Calculated properties

β-Al1.5Ga0.5O3/β-Al0.5Ga1.5O3 heterojunction on β-Al1.5Ga0.5O3(001); a dielectric-dependent hybrid + SOC (remark: this method failed a lab check: barrier for holes); hole barrier from the first layer into the second -0.252 eV
Cr1 Rh2 Si1 (space group I4/mmm); DFT-r2SCAN; interband ε2 (3 eV) 21; interband ε2 (5 eV) 10
In2 Zn1 Zr1 (space group I4/mmm); SCAN+rVV10; density of states within about 0.2 eV of the Fermi level 0.619 states/eV per atom; mean Fermi velocity 5.319 10⁵ m/s
Au2 Si2 Sr1 (space group I4/mmm), (001)-oriented surface, terminated by a half layer of Sr over Si; DFT-r2SCAN; tensile surface stress averaged over directions 0.3 N/m
NiRh2Ir (space group C2/m); DFT-r2SCAN; net magnetic moment 0.00 μB per atom
As1 Ba1 F1 Zn1 (space group P4/nmm); MS0; calculated band gap 0.36 eV
La0.5Bi0.5Al0.5Sc0.5O3/KNbO3 on KNbO3(001); a dielectric-dependent hybrid + SOC (remark: this method failed a lab check: barrier for electrons); electron barrier from the first layer into the second -1.602 eV
F5 Pd2 Rb1 (space group Imma), 300 K; DFT-r2SCAN; lattice thermal conductivity (a) 0.72 W/(m K); lattice thermal conductivity (b) 1.4 W/(m K); lattice thermal conductivity (c) 1.1 W/(m K)
Ba1 O9 V4 (space group P2/c); r²SCAN+U; rms displacement at 298 K (Ba, a) 0.107 Å; rms displacement at 298 K (Ba, b) 0.098 Å; rms displacement at 298 K (Ba, c) 0.117 Å; rms displacement at 298 K (V, a) 0.077 Å; rms displacement at 298 K (V, b) 0.063 Å; rms displacement at 298 K (V, c) 0.064 Å
Al18 Mg3 Ta2 (space group Fd-3m); DFT-r2SCAN; calculated band gap 0.00 eV
I6 K2 Tl1 Y1 (space group R3); DFT-PBEsol; mean electron effective mass 0.79 electron masses
gamma-yttrium disilicate (space group P21/c), interstitial H (H_i), at the defect's most favorable μ limit; r²SCAN with HSE06 band edges; formation energy with Fermi level in mid gap 1.40 eV